Calculations on Nb2AmFrO7 (Pmc2_1) with r²SCAN yield a saturation magnetization of 0.41 T.
Calculations on TcGd6O12 (R-3) with r²SCAN yield a saturation magnetization of 0.044 T.
With r²SCAN, we obtain for SnPt4La6 (Cmcm) a saturation magnetization of 0.020 T and a spin polarisation P(EF) of 14 %.
Calculations on In2PdGd (Cmcm) with r²SCAN yield a saturation magnetization of 0.97 T and a spin polarisation P(EF) of -31 %.